| compound | symmetry | case | functional | remark | result | experiment |
|---|---|---|---|---|---|---|
| Ba2Cu(BO3)2 | C2/m | at a temperature of 600 K | DFT (r2SCAN) | - | κ_lat 1.7 W/mK; lattice contribution to thermal conductivity in the isotopically pure limit 1.7 W/mK; lattice thermal conductivity including grain-boundary scattering (100 nm grains) 1.5 W/mK; lattice thermal diffusivity αL 0.65 mm²/s; isochoric heat capacity per unit volume 2.65 MJ/(m³ K); heat-capacity-weighted anharmonic linewidth (% of frequency) 6.3 | - |
| Cu2Cr3HfSe8 | R-3m | at 300 K | DFT (r2SCAN) | metallic, and in good metals electrons carry most of the heat; the lattice part leaves out scattering by electrons, so may be too high | κL along a 5.4 W/mK; lattice thermal conductivity along [010] 5.4 W/mK; κL along c 4.5 W/mK | - |
| Ho2SiO4S | Pbcm | at 600 K | DFT (r2SCAN) | - | κ_lat 2.0 W/mK; lattice contribution to thermal conductivity in the isotopically pure limit 2.0 W/mK; lattice thermal conductivity including grain-boundary scattering (100 nm grains) 1.7 W/mK; lattice thermal diffusivity αL 0.71 mm²/s; isochoric heat capacity per unit volume 2.75 MJ/(m³ K); heat-capacity-weighted anharmonic linewidth (% of frequency) 4.0 | - |
| BaMg2(AsO4)2 | R-3 | at a temperature of 300 K | DFT (r2SCAN) | - | κ_lat 3.4 W/mK; lattice contribution to thermal conductivity in the isotopically pure limit 3.4 W/mK; lattice thermal conductivity including grain-boundary scattering (100 nm grains) 2.7 W/mK; lattice thermal diffusivity αL 1.4 mm²/s; isochoric heat capacity per unit volume 2.32 MJ/(m³ K); heat-capacity-weighted anharmonic linewidth (% of frequency) 2.2 | - |
| PdSiS3 | C2/m | at a temperature of 600 K | r²SCAN+rVV10 | - | κ_lat 8.2 W/mK; lattice contribution to thermal conductivity in the isotopically pure limit 8.3 W/mK; lattice thermal conductivity including grain-boundary scattering (100 nm grains) 6.0 W/mK; lattice thermal diffusivity αL 4.3 mm²/s; isochoric heat capacity per unit volume 1.91 MJ/(m³ K); heat-capacity-weighted anharmonic linewidth (% of frequency) 1.6 | - |
| TiSb3S8 | R-3m | at a temperature of 300 K | r²SCAN+rVV10 | metallic, and in good metals electrons carry most of the heat; the lattice part leaves out scattering by electrons, so may be too high | κ_lat 5.4 W/mK; lattice contribution to thermal conductivity in the isotopically pure limit 5.4 W/mK; lattice thermal conductivity including grain-boundary scattering (100 nm grains) 3.1 W/mK; lattice thermal diffusivity αL 3.2 mm²/s; isochoric heat capacity per unit volume 1.67 MJ/(m³ K); heat-capacity-weighted anharmonic linewidth (% of frequency) 3.1 | - |
| InSe3 | P1 | at a temperature of 300 K | r²SCAN+rVV10 | - | κL along a 2.0 W/mK; lattice thermal conductivity along [010] 0.60 W/mK; κL along c 0.87 W/mK | - |
| antifluorite Li2S | - | at a temperature of 300 K | DFT (r2SCAN) | - | κ_lat 14 W/mK; lattice contribution to thermal conductivity in the isotopically pure limit 14 W/mK; lattice thermal conductivity including grain-boundary scattering (100 nm grains) 9.5 W/mK; lattice thermal diffusivity αL 6.2 mm²/s; isochoric heat capacity per unit volume 2.25 MJ/(m³ K); heat-capacity-weighted anharmonic linewidth (% of frequency) 1.5 | - |
| rhombohedral La2NiMnO6 | - | at a temperature of 600 K | r²SCAN+U | - | κ_lat 1.5 W/mK; lattice contribution to thermal conductivity in the isotopically pure limit 1.5 W/mK; lattice thermal conductivity including grain-boundary scattering (100 nm grains) 1.4 W/mK; lattice thermal diffusivity αL 0.44 mm²/s; isochoric heat capacity per unit volume 3.34 MJ/(m³ K); heat-capacity-weighted anharmonic linewidth (% of frequency) 7.4 | - |
| tolbachite (CuCl2) | - | at a temperature of 300 K | r²SCAN+rVV10 | - | κL along a 1.7 W/mK; lattice thermal conductivity along [010] 13 W/mK; κL along c 0.83 W/mK | thermal conductivity 5.4 W/(m K) (monoclinic, polycrystal, 298 K) |
| BaCoO2 | P3121 | at a temperature of 300 K | r²SCAN+U | - | κ_lat 2.6 W/mK; lattice contribution to thermal conductivity in the isotopically pure limit 2.6 W/mK; lattice thermal conductivity including grain-boundary scattering (100 nm grains) 1.8 W/mK; lattice thermal diffusivity αL 1.2 mm²/s; isochoric heat capacity per unit volume 2.14 MJ/(m³ K); heat-capacity-weighted anharmonic linewidth (% of frequency) 3.2 | - |
| LaIn3S6 | P21/m | at a temperature of 300 K | DFT (r2SCAN) | - | κL along a 1.1 W/mK; lattice thermal conductivity along [010] 1.8 W/mK; κL along c 0.82 W/mK | - |
| Mg2ZnSeS2 | Cmc21 | at a temperature of 600 K | DFT (r2SCAN) | - | κL along a 4.8 W/mK; lattice thermal conductivity along [010] 5.0 W/mK; κL along c 6.0 W/mK | - |
| Ag2MgP2S6 | C2/c | at a temperature of 300 K | r²SCAN+rVV10 | - | κ_lat 1.5 W/mK; lattice contribution to thermal conductivity in the isotopically pure limit 1.5 W/mK; lattice thermal conductivity including grain-boundary scattering (100 nm grains) 1.1 W/mK; lattice thermal diffusivity αL 0.88 mm²/s; isochoric heat capacity per unit volume 1.72 MJ/(m³ K); heat-capacity-weighted anharmonic linewidth (% of frequency) 6.2 | - |
| CuAl5Te8 | C2 | at a temperature of 300 K | r²SCAN+rVV10 | - | κL along a 5.3 W/mK; lattice thermal conductivity along [010] 5.5 W/mK; κL along c 5.5 W/mK | - |
| rutile ZnF2 | P42/mnm | at 300 K | DFT (r2SCAN) | - | κ_lat 7.8 W/mK; lattice contribution to thermal conductivity in the isotopically pure limit 7.8 W/mK; lattice thermal conductivity including grain-boundary scattering (100 nm grains) 6.2 W/mK; lattice thermal diffusivity αL 2.5 mm²/s; isochoric heat capacity per unit volume 3.11 MJ/(m³ K); heat-capacity-weighted anharmonic linewidth (% of frequency) 3.3 | - |
| CuInSiSe4 | I-4 | at a temperature of 600 K | r²SCAN+rVV10 | - | κL along a 2.0 W/mK; lattice thermal conductivity along [010] 2.0 W/mK; κL along c 2.8 W/mK | - |
| herbertsmithite (Cu3Zn(OH)6Cl2) | - | at a temperature of 300 K | DFT (r2SCAN) | - | κL along a 4.9 W/mK; lattice thermal conductivity along [010] 4.9 W/mK; κL along c 7.0 W/mK | - |
| chalcopyrite ZnGeSb2 | - | at a temperature of 600 K | r²SCAN+rVV10 | - | κL along a 7.4 W/mK; lattice thermal conductivity along [010] 7.4 W/mK; κL along c 7.1 W/mK | - |
| Ca2Pt3O8 | C2/m | at a temperature of 600 K | DFT (r2SCAN) | - | κL along a 5.2 W/mK; lattice thermal conductivity along [010] 10 W/mK; κL along c 10 W/mK | - |
| TaO2 | I41/a | at a temperature of 600 K | DFT (r2SCAN) | - | κL along a 3.9 W/mK; lattice thermal conductivity along [010] 3.9 W/mK; κL along c 5.6 W/mK | - |
| NiAlS2 | I212121 | at 300 K | DFT (r2SCAN) | - | κL along a 4.4 W/mK; lattice thermal conductivity along [010] 3.4 W/mK; κL along c 3.7 W/mK | - |
| PtSc6O12 | R-3 | at a temperature of 600 K | DFT (r2SCAN) | - | κ_lat 2.3 W/mK; lattice contribution to thermal conductivity in the isotopically pure limit 2.3 W/mK; lattice thermal conductivity including grain-boundary scattering (100 nm grains) 2.1 W/mK; lattice thermal diffusivity αL 0.67 mm²/s; isochoric heat capacity per unit volume 3.39 MJ/(m³ K); heat-capacity-weighted anharmonic linewidth (% of frequency) 7.6 | - |
| SrThP2S8 | P42/mbc | at a temperature of 300 K | r²SCAN+rVV10 | - | κL along a 1.5 W/mK; lattice thermal conductivity along [010] 1.5 W/mK; κL along c 2.5 W/mK | - |